Computed values

Ca3Mg2Rh (C2/c) by r2SCAN => states at the Fermi level per eV per atom of its element (Ca 3d) 0.56, states at the Fermi level per eV per atom of its element (Rh 4d) 0.32
C5H5CoN7O2 (P2_1/c, #14) by r2SCAN+rVV10 => site moments (Co) 2.53 μB
PbZn2Te4 (I-42m, #121) by r2SCAN (remark: doubtful) => lattice constant c 12.59 Å, mean distance from the Pb site to its 4 nearest neighbours 2.930 Å
Ce3PdPt2TlPb2 (Amm2) by r2SCAN => volume 24.1 Å³ per atom
YNi2Si2 (I4/mmm) by BEEF-vdW => energy of formation -0.83 eV per atom
V10Si6P (P-31m, #162) by r2SCAN => nearest neighbours (V–P) 2.26 Å, nearest neighbours (V–V) 2.43 Å, nearest neighbours (V–Si) 2.49 Å
O3-MoLiO2 by PBEsol => lowest optical phonon at the zone centre (negative if imaginary) 262.2 cm⁻¹
Sr5As4 (Cmce), (110) surface, ending in half a plane of Sr over Sr and As by r2SCAN+rVV10 => surface energy 0.85 J/m²
Zn2MgBa3 (P4/mmm, #123) by r2SCAN => mean Bader charge (Ba) 0.99 e, mean Bader charge (Mg) -0.75 e, mean Bader charge (Zn) -1.11 e
MgCu2-type Al2La by revPBE+D3 => bulk modulus 74 GPa [measured: bulk modulus 69 GPa]
SnZrHfO6 (Pna2_1, #33) by r2SCAN+rVV10 => volume 12.1 Å³ per atom
pyrite FeS2 by r2SCAN + spin-orbit coupling (remark: The undoped crystal's own electrons and holes change the coefficient by 10 μV/K or more up to 10¹⁸ per cm³ at 600 K and up to 10²⁰ at 900 K, and the second set's often at heavier doping and lower temperature too. Those values, of which some even have their sign reversed, hang on the gap, and on giving electrons and holes the same relaxation time. r2SCAN usually makes a gap too narrow; The holes are so heavy that they may hop rather than move in bands, which the calculation assumes) => undoped carriers of each sign (600 K) 6.4e+16 per cm³, undoped carriers of each sign (900 K) 2.1e+18 per cm³